[HSE06 hybrid DFT] Ag₂SiF₆ (silver hexafluorosilicate) (C2/m): calculated band gap = 4.6 eV
[HSE06 hybrid DFT] MgScGaS₄ (Imma): calculated band gap = 1.4 eV
[HSE06 hybrid DFT] MgSeO₄ (magnesium selenate) (Cmcm): calculated band gap = 5.3 eV
[r2SCAN+rVV10] NaBiTe₂ (Fd3̄m): calculated band gap = 1.6 eV
[r2SCAN0] zinc-blende AlP (F-43m), +3% biaxial strain in the (111) plane, other dimensions held: calculated band gap = 3.1 eV; vs experiment: unstrained AlP (F-43m): band gap = 2.5 eV (300 K)
[r2SCAN meta-GGA] KB₆ (potassium hexaboride) (Pm3̄m): calculated band gap = 0.0 eV
[DD-RSH-CAM with spin-orbit coupling] Ga₃AsS₃ (Cm): calculated band gap = 2.2 eV
[r2SCAN meta-GGA] ordered Li₂Te₀.₅S₀.₅ (P4/mmm): calculated band gap = 2.8 eV
[HSE06 hybrid DFT] ScPdCuGe2 (I-4m2), -3.6% biaxial strain in the (001) plane, other dimensions held: calculated band gap = 0.0 eV
[HSE06 hybrid DFT] ordered Li₂Mg₀.₅Cd₀.₅Sn (P4̄m2): calculated band gap = 0.0 eV
[HSE06 hybrid DFT] Li4CrPu3S8 (R-3m): calculated band gap = 1.2 eV